First-principles data

r2SCAN with HSE06 band edges run on γ-TeO2, O-site Cl (Cl_O), 4a site, fractional coordinates 0.17, 0.25, 0.22, growth limit where the defect forms most readily finished: formation energy with Fermi level at valence band top (charge +1) = -1.02 eV, formation energy with Fermi level at valence band top (charge 0) = 1.84 eV, formation energy with Fermi level at valence band top (charge -1) = 4.88 eV
r2SCAN with HSE06 band edges run on cubic Sc2O3, O-site P (P_O), in the growth regime where the defect forms most readily (remark: further charges may be stable) finished: formation energy with Fermi level at valence band top (charge +2) = -1.47 eV, formation energy with Fermi level at valence band top (charge 0) = 4.25 eV, formation energy with Fermi level at valence band top (charge -1) = 7.57 eV
r2SCAN with HSE06 band edges run on ordered Ga0.875Al0.125P (space group #216), antisite Ga on the Al sublattice (Ga_Al), in the growth regime where the defect forms most readily finished: formation energy with Fermi level at valence band top (charge 0) = -0.01 eV
r2SCAN with HSE06 band edges run on Sr2Sc2(B2O5)(BO3)2 (space group P-1), O vacancy, site 2i at 0.04 0.24 0.56, in the growth that favours it most finished: formation energy with Fermi level at valence band top (charge +2) = -5.38 eV, formation energy with Fermi level at valence band top (charge +1) = -1.35 eV, formation energy with Fermi level at valence band top (charge 0) = 2.14 eV, formation energy with Fermi level at valence band top (charge -1) = 7.49 eV, formation energy with Fermi level at valence band top (charge -2) = 13.11 eV
r2SCAN with HSE06 band edges run on WCu2O4 (space group #2), O-site F (F_O), 2i site at (0.49, 0.45, 0.66), under the growth conditions most favorable for the defect finished: formation energy with Fermi level at valence band top (charge +1) = 0.02 eV, formation energy with Fermi level at valence band top (charge 0) = 1.42 eV, formation energy with Fermi level at valence band top (charge -1) = 3.31 eV
r2SCAN+rVV10 with HSE06 band edges run on ordered CdTe0.25Se0.75 (space group #215), antisite Te on the Se sublattice (Te_Se), in the growth regime where the defect forms most readily finished: formation energy with Fermi level at valence band top (charge +2) = 0.64 eV, formation energy with Fermi level at valence band top (charge +1) = 0.43 eV, formation energy with Fermi level at valence band top (charge 0) = 0.03 eV
r2SCAN with HSE06 band edges run on W2CuYO8 (space group #2), O-site N (N_O), 2i site at (0.46, 0.3, 0.52), under the growth conditions most favorable for the defect (remark: further charges may be stable) finished: formation energy with Fermi level at valence band top (charge 0) = 3.12 eV, formation energy with Fermi level at valence band top (charge -1) = 3.70 eV
r2SCAN+rVV10 with HSE06 band edges run on Zn3TeSe2 (space group #9), Se interstitial (Se_i), in the growth regime where the defect forms most readily finished: formation energy with Fermi level at valence band top (charge +2) = 2.40 eV, formation energy with Fermi level at valence band top (charge +1) = 2.56 eV, formation energy with Fermi level at valence band top (charge 0) = 2.86 eV, formation energy with Fermi level at valence band top (charge -1) = 5.32 eV, formation energy with Fermi level at valence band top (charge -2) = 7.35 eV
r2SCAN with HSE06 band edges run on Al10ZnO16 (space group #160), Zn-site Ho (Ho_Zn), in the growth regime where the defect forms most readily (remark: further charges may be stable) finished: formation energy with Fermi level at valence band top (charge +1) = -1.88 eV
r2SCAN with HSE06 band edges run on ScY3O6 (space group #206), Y-site Zr (Zr_Y), in the growth regime where the defect forms most readily finished: formation energy with Fermi level at valence band top (charge +1) = -4.36 eV, formation energy with Fermi level at valence band top (charge -1) = 5.52 eV
r2SCAN with HSE06 band edges run on ordered Ga0.125Al0.875N (space group #8), antisite N on the Al sublattice (N_Al), 4b (0.25 0.25 0.5), allowed μ_i giving the lowest defect E_form (remark: further charges may be stable) finished: formation energy with Fermi level at valence band top (charge -4) = 25.10 eV
r2SCAN+rVV10 with HSE06 band edges run on Tl2SiS3 (space group #2), antisite Si on the S sublattice (Si_S), 2i site at (0.48, 0.75, 1.0), under the growth conditions most favorable for the defect finished: formation energy with Fermi level at valence band top (charge +2) = 0.89 eV, formation energy with Fermi level at valence band top (charge +1) = 1.74 eV, formation energy with Fermi level at valence band top (charge 0) = 2.32 eV, formation energy with Fermi level at valence band top (charge -1) = 3.75 eV, formation energy with Fermi level at valence band top (charge -2) = 5.51 eV
r2SCAN with HSE06 band edges run on NdGa3B4O12 (space group #155), vacancy on the Nd sublattice (V_Nd), in the growth regime where the defect forms most readily (remark: further charges may be stable) finished: formation energy with Fermi level at valence band top (charge +1) = 4.17 eV, formation energy with Fermi level at valence band top (charge 0) = 5.91 eV, formation energy with Fermi level at valence band top (charge -1) = 7.96 eV, formation energy with Fermi level at valence band top (charge -2) = 8.58 eV, formation energy with Fermi level at valence band top (charge -3) = 10.73 eV
r2SCAN with HSE06 band edges run on Ti2Bi2O7 (space group #12), O-site N (N_O), 4i site at (0.39, 0, 0.77), under the growth conditions most favorable for the defect (remark: further charges may be stable) finished: formation energy with Fermi level at valence band top (charge +3) = 1.56 eV, formation energy with Fermi level at valence band top (charge +2) = 2.49 eV, formation energy with Fermi level at valence band top (charge +1) = 2.97 eV, formation energy with Fermi level at valence band top (charge 0) = 3.55 eV, formation energy with Fermi level at valence band top (charge -1) = 4.45 eV
r2SCAN with HSE06 band edges run on InCaF5 (space group #15), antisite Ca on the In sublattice (Ca_In), in the growth regime where the defect forms most readily (remark: further charges may be stable) finished: formation energy with Fermi level at valence band top (charge +1) = 1.87 eV, formation energy with Fermi level at valence band top (charge 0) = 0.99 eV, formation energy with Fermi level at valence band top (charge -1) = 4.30 eV
r2SCAN+rVV10 with HSE06 band edges run on BaAg2SnSeS3 (space group P1), Dy on Ag's site, site 1a at 0.39 0.36 1.0, in the growth that favours it most finished: formation energy with Fermi level at valence band top (charge +2) = 1.69 eV, formation energy with Fermi level at valence band top (charge 0) = 2.56 eV
r2SCAN with HSE06 band edges run on pseudocubic Si3P4 (space group #215), Si-site Nb (Nb_Si), in the growth regime where the defect forms most readily finished: formation energy with Fermi level at valence band top (charge +2) = 2.71 eV, formation energy with Fermi level at valence band top (charge +1) = 2.30 eV, formation energy with Fermi level at valence band top (charge 0) = 2.49 eV, formation energy with Fermi level at valence band top (charge -1) = 3.53 eV
r2SCAN with HSE06 band edges run on BaGe4O9 (space group #150), Ge interstitial (Ge_i), in the growth regime where the defect forms most readily (remark: further charges may be stable; The perfect crystal gains by a distortion that a defect or a carrier set off in another calculation, so it is probably unstable at 0 K, and these numbers are for the undistorted form) finished: formation energy with Fermi level at valence band top (charge +4) = -8.53 eV, formation energy with Fermi level at valence band top (charge +3) = -5.99 eV, formation energy with Fermi level at valence band top (charge +2) = -4.29 eV, formation energy with Fermi level at valence band top (charge +1) = 0.17 eV, formation energy with Fermi level at valence band top (charge 0) = 3.90 eV
r2SCAN with HSE06 band edges run on InGa3O6 (space group P-1), F on O's site, site 2i at 0.24 0.32 0.4, in the growth that favours it most (remark: further charges may be stable) finished: formation energy with Fermi level at valence band top (charge +1) = -2.82 eV, formation energy with Fermi level at valence band top (charge 0) = 0.91 eV
r2SCAN with HSE06 band edges run on SnCa2O4 (space group #55), Sn-site Ni (Ni_Sn), in the growth regime where the defect forms most readily (remark: further charges may be stable) finished: formation energy with Fermi level at valence band top (charge +2) = 0.20 eV, formation energy with Fermi level at valence band top (charge +1) = 0.44 eV, formation energy with Fermi level at valence band top (charge 0) = 1.17 eV, formation energy with Fermi level at valence band top (charge -1) = 3.43 eV, formation energy with Fermi level at valence band top (charge -2) = 6.61 eV
r2SCAN with HSE06 band edges run on HfCa2O4 (space group #55), Ca-site Pm (Pm_Ca), in the growth regime where the defect forms most readily (remark: further charges may be stable) finished: formation energy with Fermi level at valence band top (charge +1) = -4.34 eV, formation energy with Fermi level at valence band top (charge -1) = 6.22 eV
r2SCAN+rVV10 with HSE06 band edges run on SnCdP2 chalcopyrite, antisite Sn on the Cd sublattice (Sn_Cd), in the growth regime where the defect forms most readily (remark: further charges may be stable) finished: formation energy with Fermi level at valence band top (charge +2) = -0.72 eV
r2SCAN with HSE06 band edges run on Au2CaO4 (space group #88), Ca-site Tm (Tm_Ca), equilibrated with the crystal's decomposition phases (remark: further charges may be stable) finished: formation energy with Fermi level at valence band top (charge +1) = -1.09 eV
r2SCAN with HSE06 band edges run on SrMgB2O5 (space group P21/c), Al on Mg's site, in the growth that favours it most finished: formation energy with Fermi level at valence band top (charge +1) = -3.52 eV, formation energy with Fermi level at valence band top (charge 0) = 2.27 eV, formation energy with Fermi level at valence band top (charge -1) = 7.26 eV